Within r2SCAN, Ba3Sn2 (space group P43212) is found to have a maximum longitudinal piezoelectric stress coefficient of 0.00 C/m², a maximum longitudinal piezoelectric strain coefficient of 0.0 pC/N, a maximum shear piezoelectric charge constant of 8.5 pC/N, a magnitude of the piezoelectric charge constant under hydrostatic pressure of 0.0 pC/N, a max. longitudinal piezo voltage constant g of 0.0 mV m/N and a maximum piezoelectric coupling k² for the thickness mode of 0.0 %.

K3BiS3 (space group P2_13) was studied in r²SCAN+rVV10 and r²SCAN, where its maximum longitudinal piezoelectric stress coefficient equals 0.05 C/m², its maximum longitudinal piezoelectric strain coefficient equals 2.3 pC/N, its maximum shear piezoelectric charge constant equals 4.0 pC/N, its magnitude of the piezoelectric charge constant under hydrostatic pressure equals 0.0 pC/N, its max. longitudinal piezo voltage constant g equals 33.4 mV m/N and its maximum piezoelectric coupling k² for the thickness mode equals 0.1 %.

Within r²SCAN+rVV10 and r²SCAN, InSe3 (space group P1) is found to have a maximum longitudinal piezoelectric stress coefficient of 0.59 C/m², a maximum piezoelectric coupling k² for the thickness mode of 9.8 %, a highest electromechanical coupling k² in the thickness-shear mode of 10.7 %, a maximum effective transverse piezoelectric coefficient e31,f of 0.64 C/m² and a highest piezoelectric harvester figure of merit of 4.2 GPa.